crystal & space group & theory & result \\
\hline
orthorhombic bismuth tungstate & Pca2$_{1}$ & DFT-PBEsol & cell volume (Z = 4) 491.0 Å³; volume per atom 13.64 Å³ \\
Al$_{2}$Ga$_{2}$P$_{3}$As & Cm & GFN1-xTB (tight binding) & cell volume 352.5 Å³; number of formula units Z 2; volume per atom 22.03 Å³ \\
P-gold(I) bromide & - & r2SCAN+D3(BJ) & cell volume 219.8 Å³; number of formula units Z 4; volume per atom 27.48 Å³ \\
K5PuF9 & Cmc21 & r2SCAN+U & cell volume 1028 Å³; number of formula units Z 4; volume per atom 17.13 Å³ \\
ScAl3Ir4 & Im-3m & DFT-PBEsol & cell volume (16 atoms) 224.7 Å³ \\
Ni$_{6}$BSi$_{2}$ & P$\bar{6}$2m & DFT (LDA) & cell volume (9 atoms) 86.90 Å³ \\
pyrite-type PtP2 & Pa-3 & DFT-PBEsol & cell volume (Z = 4) 184.7 Å³; volume per atom 15.39 Å³ \\
Y2CoNi4Si3 & P-4m2 & DFT (r2SCAN) & cell volume 147.0 Å³; number of atoms in the cell 10; volume per atom 14.70 Å³ \\
CsIBr6 & P-1 & DFT (r2SCAN) & cell volume (8 atoms) 321.6 Å³ \\
Hf3ZrTiN5 & Imm2 & DFT-PBE & cell volume 228.3 Å³; number of formula units Z 2 \\
Lu4Te5S & Pm & PET-MAD-S 1.6 (machine-learned potential) & cell volume 319.4 Å³; number of formula units Z 1 \\
Bi$_{2}$AgNaTe$_{4}$ & Imma & r2SCAN+rVV10 & cell volume (32 atoms) 974.1 Å³ \\